Calculated properties

TaNaSe$_2$ [P$\bar{6}$m2] by r2SCAN meta-GGA -> unit cell volume 81.29 Å³, number of atoms in the cell 4, volume per atom 20.32 Å³